First-principles data

Zn5Ga (space group R32) was studied in PET-OMat-S (machine-learned potential), where its cell volume (hexagonal axes, Z = 3) equals 293.1 Å³.

Within r²SCAN+rVV10, orthorhombic La3SiTe2 (space group Immm) is found to have a cell volume of 393.2 Å³ and a number of formula units Z of 2.

cubic NaGe (sodium germanide) (space group Fd-3m) was studied in GGA-PBE, where its cell volume equals 353.5 Å³, its number of formula units Z equals 8 and its volume per atom equals 22.09 Å³.

AgBO2 (space group C2/m) was studied in HSE12s, where its cell volume equals 201.3 Å³ and its number of formula units Z equals 4.

Within HSEsol, triclinic Al2TlTeBr5 (space group P1) is found to have a cell volume of 627.1 Å³ and a number of formula units Z of 2.

orthorhombic MnOF (space group Pnma) was studied in rev-vdW-DF2, where its cell volume (Z = 4) equals 136.3 Å³.

orthorhombic ZnSiO3 (zinc metasilicate) (space group Amm2) was studied in r²SCAN, where its cell volume (Z = 2) equals 129.7 Å³ and its volume per atom equals 12.97 Å³.

Within r²SCAN, triclinic TcMo16Zn7O56 (space group P1) is found to have a cell volume of 1454 Å³ and a number of atoms in the cell of 80.

Within r²SCAN, hexagonal GaZnMn (space group P63/mmc) is found to have a cell volume of 87.30 Å³, a number of formula units Z of 2 and a volume per atom of 14.55 Å³.

Within GGA-PBE, rhombohedral In2O3 (indium sesquioxide) (space group R3m) is found to have a cell volume (hexagonal axes) of 209.7 Å³, a number of formula units Z of 3 and a volume per atom of 13.98 Å³.

Within r²SCAN, monoclinic Fe2BaN2 (space group C2/c) is found to have a cell volume of 313.0 Å³ and a number of formula units Z of 4.

B1 strontia was studied in r²SCAN+D4, where its cell volume equals 136.5 Å³ and its number of formula units Z equals 4.